Calculations on Ca3InAs3 (space group Pnma) with HSE06 yield a calculated VBM–CBM gap of 1.36 eV.